- Ruddlesden–Popper Ba$_3$Sn$_2$O$_7$, V$_{O}$, Wyckoff site 2b, x = 0, y = 0, z = 0.5: DD-RSH-CAM (remark: further charges may be stable) (2+/+) level relative to the valence band maximum 3.53 eV, (2+/+) level's depth below the conduction band minimum 1.31 eV, (+/0) level relative to the valence band maximum 3.63 eV, (+/0) level's depth below the conduction band minimum 1.21 eV
- Ga2GeSe (I-42d), F on Se's site: HSE06 (remark: further charges may be stable) (+/−) level relative to the valence band maximum 0.67 eV, (+/−) level's depth below the conduction band minimum 0.53 eV
- monoclinic HfO2 (P21/c), Ba on Hf's site next to Zr on Hf's site: PBE0 (remark: the host may rearrange around Ba_Hf–Zr_Hf(0)) (0/2−) level relative to the valence band maximum 1.95 eV
- ScInO$_3$ (#148), In$_{i}$: r2SCAN with HSE06 band edges (remark: further charges may be stable) (3+/+) level relative to the valence band maximum 4.06 eV, (3+/+) level's depth below the conduction band minimum 0.81 eV
- Sr3ZnPtO6 (R-3c), Zn vacancy: r2SCAN with HSE06 band edges (remark: further charges may be stable) (−/2−) level relative to the valence band maximum 1.42 eV, (−/2−) level's depth below the conduction band minimum 2.98 eV
- Hf$_2$N$_2$S (#164), Al$_{Hf}$: DD-RSH-CAM (0/−) level relative to the valence band maximum 0.01 eV, (0/−) level's depth below the conduction band minimum 1.88 eV
- MgGe$_2$O$_5$ (#2), Dy$_{Mg}$: HSE06 (remark: further charges may be stable; 4f levels left out) (+/0) level relative to the valence band maximum 4.63 eV, (+/0) level's depth below the conduction band minimum 0.03 eV
- C$_4$H$_4$BrN$_2$NaO$_3$ (#15), V$_{O}$, at (0.15, 0.12, 0.37), Wyckoff 8f: HSE06 (+/0) level relative to the valence band maximum 0.22 eV, (+/0) level's depth below the conduction band minimum 4.25 eV, (0/−) level relative to the valence band maximum 4.17 eV, (0/−) level's depth below the conduction band minimum 0.30 eV
- Aurivillius-phase calcium bismuth tantalate (#36), W$_{Ta}$: HSE06 (+/0) level relative to the valence band maximum 3.16 eV, (+/0) level's depth below the conduction band minimum 1.09 eV, (0/−) level relative to the valence band maximum 4.05 eV
- AgBS$_2$ (#161), H$_{i}$: r2SCAN with HSE06 band edges (+/−) level relative to the valence band maximum 1.18 eV, (+/−) level's depth below the conduction band minimum 1.85 eV
- cinnabar-type mercury(II) selenide, F$_{Se}$: r2SCAN+rVV10 with HSE06 band edges (+/−) level relative to the valence band maximum 0.94 eV, (+/−) level's depth below the conduction band minimum 0.48 eV
- BaYAgTe$_3$ (#63), Co$_{Y}$: r2SCAN+rVV10 with HSE06 band edges (remark: further charges may be stable) (−/2−) level relative to the valence band maximum 1.00 eV, (−/2−) level's depth below the conduction band minimum 0.36 eV
- BaNiO2 (Cmcm), oxygen-site chlorine (Cl_O): r2SCAN with HSE06 band edges (+/0) level relative to the valence band maximum 1.29 eV, (+/0) level's depth below the conduction band minimum 1.39 eV, (0/−) level relative to the valence band maximum 2.02 eV, (0/−) level's depth below the conduction band minimum 0.66 eV
- Cs$_2$LiScCl$_6$ (#166), Mg$_{Li}$: DD-RSH-CAM (remark: further charges may be stable) (+/0) level relative to the valence band maximum 6.15 eV, (+/0) level's depth below the conduction band minimum 1.63 eV
- In2AlN3 (Cmc21), In vacancy: HSE06 (remark: further charges may be stable) (+/0) level relative to the valence band maximum 1.17 eV, (+/0) level's depth below the conduction band minimum 0.89 eV, (0/−) level relative to the valence band maximum 1.49 eV, (0/−) level's depth below the conduction band minimum 0.57 eV
- monoclinic ZrO2 (P21/c), Ta on Zr's site: HSE06 (+/0) level relative to the valence band maximum 4.57 eV, (+/0) level's depth below the conduction band minimum 0.64 eV